First-principles data

According to r2SCAN+rVV10, Li2Ba3I8 (space group C2/m, No. 12) has a n(Ba 5p) per atom summed over filled states of 6.0, a mean energy of the filled barium 5p states measured from the valence band edge of -12.36 eV, a n(I 5p) per atom summed over filled states of 5.7 and a mean energy of the filled iodine 5p states measured from the valence band edge of -1.23 eV.

At the r2SCAN+rVV10 level, NaPuBr6 (space group R-3) shows a shortest Pu–Br bond length of 2.68 Å and a shortest Na–Br bond length of 2.94 Å.